First-principles data

r²SCAN gives tetragonal IrRh6Co (P4/mmm) a density of electronic states at ε_F of 0.98 per eV per atom.
HSE predicts that C at the O position in rutile SnO2 (P42/mnm) (remark: C_O(+6) may not be converged; the host may rearrange around C_O(+6)) has a net magnetic moment of the defect with charge +6 of 0 Bohr magnetons.
r2SCAN+rVV10 predicts that Ga5As3Se3 (Pmm2) (at 300 K) has a third- to second-order force ratio F_3/F_2 in percent at classical thermal displacements of 17, a percent of heat-carrying phonon scattering due to four-phonon processes of 14 and a percentage contribution of tunneling to thermal conductivity of 1.
r²SCAN gives orthorhombic TaCuS3 (Pnma) an averaged Cu self-IFC of 108 N/m, an averaged Ta self-IFC of 259 N/m and an averaged S self-IFC of 163 N/m.
r2SCAN+U gives Ni3Se4O10Cl2 (C2/m) (at 300 K) a single-grain lattice thermal conductivity κ_l (b axis, 100 nm grain) of 1.2 W/m·K and a lattice thermal conductivity κ_L of an individual 100 nm crystallite along the c axis of 1.1 W/m·K.
r²SCAN gives trigonal RhPbLiF6 (P-31c) an electron density-of-states effective mass of 10 m₀, a conduction-band effective DOS at room temperature of 8.3e+20 cm^-3, an energy separation to the next conduction band of 0.00 eV, a m_h* of 3.0 m₀, an effective hole mass for density of states calculations of 4.6 m₀ and an effective density of states in the valence band at room temperature of 2.5e+20 cm^-3.
PBE0 predicts that C at the N position paired with C at the B position in c-BN (remark: at or just beyond a band edge in HSE06) has an E(0/2−) - E_VBM of 6.30 eV and an E_CBM - E(0/2−) of 0.25 eV.
r²SCAN gives Sr2Pd4GeBi3 (P-4m2) a wavelength of the reflectance dip of 470 nm and a R at the reflectance dip of 29 %.
HSE predicts that N on Al's site in GaAlN2 (I-42d) has an E(2+/+) - E_VBM of 1.26 eV, an E_CBM - E(2+/+) of 2.97 eV, an E(+/0) - E_VBM of 2.31 eV, an E_CBM - E(+/0) of 1.92 eV, an E(0/−) - E_VBM of 2.71 eV and an E_CBM - E(0/−) of 1.52 eV.
r2SCAN+U predicts that orthorhombic Ni2MgO3 (Immm) has a shear modulus μ of 117 GPa, a tensile modulus of 294 GPa, a Poisson ratio (ν) of 0.25, a mass density of 5.72 g cm⁻³, a K of 197 GPa and a universal elastic anisotropy (A_U) of 0.03.
r2SCAN+rVV10 predicts that molybdenite (MoS2) (P63/mmc) has a shear modulus μ of 33 GPa and a tensile modulus of 83 GPa. In the lab, it shows a Young's modulus of 200 GPa (bulk, approximate).
r2SCAN+rVV10 gives Ca3GeCl8 (R-3m) an energy above the convex hull of 43 meV per atom, a cohesive energy of 4.07 eV/atom and a mass density of 2.46 g cm⁻³.
r2SCAN+SOC predicts that ZrNi5 (Cmmm) has an orbital magnetic moment of zirconium with spins along c of -0.003 Bohr magnetons and a μ_orb of Zr (spins ∥ a) of -0.002 Bohr magnetons.
r2SCAN+U gives monoclinic Pt2CoNa2O6 (C2/m) a paramagnetic Curie–Weiss temperature of -0.53 K.
r²SCAN predicts that trigonal AlZn7Ag3 (P3m1) has a plasma frequency ω_p of 6.70 eV, a root-mean-square Fermi velocity of 10.1 ×10⁵ m/s, an electrical resistivity times electron MFP of 11.9 ×10⁻¹⁶ Ω m², a lowest free-carrier plasma energy of 6.47 eV, a maximum Drude plasma frequency of 6.80 eV and a ρλ product along the best axis of 11.7 ×10⁻¹⁶ Ω m².
r2SCAN+rVV10 predicts that the PtSeS/WTeS vdW heterojunction has a binding energy per unit area of 16.2 meV Å⁻², an interlayer separation of 3.31 angstrom and an interlayer dipole step of 0.0321 eV.